DFT results

Sr5Pb3F (I4/mcm) was studied in r²SCAN, where its ħω_p equals 1.19 eV, its root-mean-square Fermi velocity equals 2.11 ×10⁵ m/s, its bulk resistivity × electron mean free path equals 80.4 ×10⁻¹⁶ Ω m², its lowest free-carrier plasma energy equals 0.95 eV, its maximum plasma frequency equals 1.57 eV and its resistivity–mean free path product along the best axis equals 49.8 ×10⁻¹⁶ Ω m².
Within r²SCAN, La12MgCo6 (Im-3) is found to have a ħω_p of 1.88 eV, a root-mean-square Fermi velocity of 2.09 ×10⁵ m/s, a bulk resistivity × electron mean free path of 32.2 ×10⁻¹⁶ Ω m² and a spin polarization P of the electric current of 1 %.
Ba2YMg2Bi4 (C2/m) was studied in r²SCAN+rVV10, where its ħω_p equals 2.34 eV, its root-mean-square Fermi velocity equals 7.72 ×10⁵ m/s, its bulk resistivity × electron mean free path equals 73.4 ×10⁻¹⁶ Ω m², its lowest free-carrier plasma energy equals 0.44 eV, its maximum plasma frequency equals 3.98 eV and its resistivity–mean free path product along the best axis equals 25.7 ×10⁻¹⁶ Ω m².
Within r²SCAN+rVV10, La6Au2PN (P21/c) is found to have a ħω_p of 1.78 eV, a root-mean-square Fermi velocity of 2.22 ×10⁵ m/s, a bulk resistivity × electron mean free path of 36.7 ×10⁻¹⁶ Ω m², a lowest free-carrier plasma energy of 1.70 eV, a maximum plasma frequency of 1.86 eV and a resistivity–mean free path product along the best axis of 34.0 ×10⁻¹⁶ Ω m².